Ir5 La2 Ni5 (space group Pmmm) by r2SCAN meta-GGA => volume of the conventional unit cell (12 atoms) 189.7 Å³